## Cd1 Mg15 O48 Sn16 [R3, rhombohedral]
r²SCANh results
calculated band gap: 4.1 eV